{"formula": "amorphous W75Hf11Ni8Si6", "xc": "r2SCAN", "remark": "a learned potential made the glass", "volumetric mass density [g/cm3]": 16.699, "CN_avg": 12.59, "average bond distance [Å]": 2.870, "formation energy per atom [eV atom⁻¹]": 0.241}
{"formula": "Ca2MgGa3", "sg": "R-3m", "xc": "HSE06", "C33 [GPa]": 119.9, "C44 [GPa]": 31.94, "polycrystalline Poisson's ratio ν (Hill average)": 0.221, "longitudinal sound velocity v_l (polycrystalline) [km s⁻¹]": 4.664, "polycrystalline shear wave velocity [km s⁻¹]": 2.793, "Debye temperature Θ_D from the average sound velocity [K]": 326.7}